Simulation summary

Calculations on free carriers (electrons) in InSiP3 (No. 62) with r2SCAN+SOC (remark: The undoped crystal's own electrons and holes change the coefficient by 10 μV/K or more up to 10¹⁸ per cm³ at 300 K, up to 10¹⁹ at 600 K and up to 10²⁰ at 900 K, and the second set's often at heavier doping and lower temperature too. Those values hang on the gap, and on giving electrons and holes the same relaxation time. r2SCAN usually makes a gap too narrow. HSE06 gives these bands a gap of 0.50 eV) yield a thermopower S with 1e+18 carriers/cm³ at 300 K of -292 μV K⁻¹, a thermopower S with 1e+19 carriers/cm³ at 300 K of -260 μV K⁻¹, a thermopower S with 1e+20 carriers/cm³ at 300 K of -113 μV K⁻¹ and a thermopower S with 1e+21 carriers/cm³ at 300 K of -39 μV K⁻¹.

Calculations on electrons in Ca2AlSbO6 (P21/c) with r2SCAN+SOC yield a thermopower S with 1e+18 carriers/cm³ at 300 K of -410 μV K⁻¹, a thermopower S with 1e+19 carriers/cm³ at 300 K of -219 μV K⁻¹ and a thermopower S with 1e+20 carriers/cm³ at 300 K of -72 μV K⁻¹.

Calculations on holes in Ba4PtO6 (R-3c) with HSE06+SOC yield a thermopower S with 1e+18 carriers/cm³ at 300 K of 579 μV K⁻¹, a thermopower S with 1e+19 carriers/cm³ at 300 K of 382 μV K⁻¹, a thermopower S with 1e+20 carriers/cm³ at 300 K of 197 μV K⁻¹ and a thermopower S with 1e+21 carriers/cm³ at 300 K of 68 μV K⁻¹.

With r2SCAN+SOC, we obtain for free carriers (electrons) in Mg2TeSe (No. 8) a thermopower S with 1e+18 carriers/cm³ at 300 K of -297 μV K⁻¹, a thermopower S with 1e+19 carriers/cm³ at 300 K of -123 μV K⁻¹ and a thermopower S with 1e+20 carriers/cm³ at 300 K of -49 μV K⁻¹.

With r2SCAN+SOC, we obtain for free carriers (electrons) in tetragonal rutile tin dioxide a thermopower S with 1e+18 carriers/cm³ at 300 K of -300 μV K⁻¹, a thermopower S with 1e+19 carriers/cm³ at 300 K of -126 μV K⁻¹ and a thermopower S with 1e+20 carriers/cm³ at 300 K of -33 μV K⁻¹.